Calculated properties

Sr₃La₃CoPd₅As₆ in No. 157, double counting: fixed, bands: r2scan, kelvin: 600 by r²SCAN+DMFT at 600 K with a fixed double counting → smaller of the magnetic-ion shares of the valence and conduction band edge states in DMFT, taken as 0 when no gap exists or a wide band sets it 0.00 %
InAg in No. 194 by hybrid DFT (HSE06) → formation energy per atom 0.03 eV per atom
AgGaP₂S₆ in No. 5, hole transport by HSE06 + SOC → absolute Seebeck coefficient S(T = 600 K) at doping level N = 1e+18 cm⁻³ 688 μV K⁻¹, absolute Seebeck coefficient S(T = 600 K) at doping level N = 1e+19 cm⁻³ 490 μV K⁻¹, absolute Seebeck coefficient S(T = 600 K) at doping level N = 1e+20 cm⁻³ 297 μV K⁻¹, absolute Seebeck coefficient S(T = 600 K) at doping level N = 1e+21 cm⁻³ 126 μV K⁻¹
Ba₅Bi₂OSe in No. 123 by SevenNet-0 (machine-learned potential) → formation energy per atom -1.58 eV per atom
CuGa₃As₂Te₂ in No. 115, O_As, at the chemical potential limit most favorable to the defect by r²SCAN+rVV10 with HSE06 band edges → formation energy with the Fermi level at midgap 2.25 eV
Rb2Au2TeSe in Amm2 by r²SCAN+rVV10 → energy above the ground-state hull 22 meV/atom, cohesive energy 3.17 eV per atom, density 6.27 g/cm³, E_form (SOC) -0.737 eV per atom
KTcF₆ in No. 149 by DFT (r2SCAN) → magnetic polarization J 0.16 T
CaNiGa3Ge in I4mm by DFT (r2SCAN) → elastic constant C11 150 GPa, elastic constant C12 26.5 GPa, elastic constant C13 54.2 GPa, elastic constant C33 135 GPa, elastic constant C44 40.8 GPa, elastic constant C66 39.6 GPa
Pm-3m MgPd(110) on R-3m B6O(10-11) by r²SCAN+rVV10 (remark: this method failed a lab check: work of separation) → ideal work of separation (W_sep) 3.37 J/m^2
TaReSi in No. 189 by DFT (r2SCAN) → elastic constant C11 453 GPa, elastic constant C12 187 GPa, elastic constant C13 223 GPa, elastic constant C33 332 GPa, elastic constant C44 167 GPa
Cr₃TeO₈ in No. 186 by r²SCAN+U shifted to the HSE06 gap → refractive index extrapolated to infinite wavelength 2.55, high-frequency dielectric constant 6.53, long-wavelength refractive-index anisotropy 0.586, birefringence (λ = 589 nm) 0.740, direct absorption onset at α = 1 μm⁻¹ 1.56 eV
Ca₅Al₂P₆ in No. 55, S_P, Wyckoff position 4h (0.16, 0.1, 0.5), at the chemical potential limit most favourable to the defect by r²SCAN with HSE06 band edges → energy of formation for net charge +1 with the electron chemical potential at the VBM 0.44 eV, energy of formation for net charge -1 with the electron chemical potential at the VBM 2.18 eV
TcICl3 in Cc by r²SCAN+rVV10 → Tc–Cl nearest-neighbor distance 2.26 Å, Tc–I nearest-neighbor distance 2.58 Å
Mn3Ni2Rh in P-3m1, (10-10) surface by DFT (r2SCAN) → surface formation energy 2.34 J/m^2
Pd₃Pt₃Cu₄ in No. 10, (1,1) superlattice by DFT (r2SCAN) → formation energy per atom -0.06 eV per atom
Bi₃InSn₂Se₈ in No. 12 by r²SCAN + SOC (remark: The undoped crystal's own electrons and holes change the coefficient by 10 μV/K or more up to 10²⁰ per cm³ at 300 K, up to 10²⁰ at 600 K and up to 10²¹ at 900 K, and the second set's often at heavier doping and lower temperature too. Those values, of which some even have their sign reversed, hang on the gap, and on giving electrons and holes the same relaxation time. r2SCAN usually makes a gap too narrow. HSE06 gives these bands a gap of 0.08 eV) → intrinsic Seebeck coefficient at 300 K with DOS scattering -134 μV K⁻¹, intrinsic Seebeck coefficient at 600 K with DOS scattering -105 μV K⁻¹, intrinsic Seebeck coefficient at 900 K with DOS scattering -84 μV K⁻¹